According to HSE06, Ga on Sr's site in SrGaTaO5 (space group C2/c) has a (+/-) CTL above the VBM of 3.39 eV and a (+/-) CTL below the CBM of 1.83 eV.
At the HSE06 level, the Zn-vacancy pair (Zn_Ga–V_Ga) in InGaZnO4 (space group P2/m, No. 10) (ordered alloy phase) (remark: the host may rearrange around Zn_Ga–v_Ga(-1)) shows a (-/3-) CTL above the VBM of 1.98 eV and a (-/3-) CTL below the CBM of 1.00 eV.
According to r2SCAN, Ag replacing Hf in a-HfO2 (arithmetic mean over sites) (remark: the same calculation in HSE06 failed its lab check; a learned potential made the glass) has a (0/-) CTL above the VBM of 0.52 eV, a (-/2-) CTL above the VBM of 1.22 eV and a (2-/3-) CTL above the VBM of 1.76 eV.
According to r2SCAN with HSE06 band edges, an Y-site vacancy in Y2ZnO4 (space group C2/m, No. 12) (Wyckoff site 4i, x = 0.11, y = 0, z = 0.45) has a (0/-) CTL above the VBM of 1.20 eV, a (0/-) CTL below the CBM of 3.43 eV, a (2-/3-) CTL above the VBM of 1.96 eV and a (2-/3-) CTL below the CBM of 2.67 eV.